Computed values

DFT-r2SCAN predicts that MgAuZn2 [No. 119] has a unit-cell volume (Z = 2) of 127.1 Å³.
DFT-r2SCAN gives RbRa27In24OSe19 [No. 8] a unit cell volume (Z = 2) of 5335 Å³.